DFT results

r2SCAN predicts that Ag12Zn3Al (space group No. 123) has an interband ε2 (0.5 eV) of 103, an interband ε2 (0.75 eV) of 28, an interband ε2 (1 eV) of 12, an interband ε2 (1.25 eV) of 6.0, an interband ε2 (1.5 eV) of 3.6 and an interband ε2 (2 eV) of 5.8. HISS predicts that NbW2Mo9 (space group Immm) (-0.75% biaxial strain in the (010) plane) has a calculated band gap of 0.0 eV. r2SCAN predicts that Ir2Cu2Zn5 (space group No. 2) has a field gradient Vzz (Cu) of -4.42 ×10²¹ V/m², a field gradient's asymmetry (Cu) of 0.42, a quadrupole coupling size (Cu) of 23.5 MHz and a highest NQR line (Cu) of 12.1 MHz. SCAN gives Ag4Cd2SnGeS8 (space group Pm) (at 4.5 GPa) a calculated band gap of 1.0 eV. r2SCAN+U predicts that Ca2FeMoO6 (space group No. 12) has an electron effective mass of 1.70 electron masses. r2SCAN predicts that Ba3Sr12In (space group No. 123) has a magnetic moment of 0.0 μB per atom. r2SCAN gives Hf4C2SbTe (space group No. 187) a field gradient Vzz (C) of 0.09 ×10²¹ V/m², a field gradient's asymmetry (C) of 0.00, a field gradient Vzz (Sb) of -13.0 ×10²¹ V/m², a field gradient's asymmetry (Sb) of 0.00, a quadrupole coupling size (Sb) of 171 MHz and a highest NQR line (Sb) of 51.2 MHz. r2SCAN+rVV10 gives a-Ga14Se64Te22 (remark: a learned potential made the glass; this method failed its lab check; its conductivities tend to be low) a Allen-Feldman thermal conductivity at 300 K of 0.147 W/(m K) and a thermal diffusivity at 300 K of 0.113 mm²/s.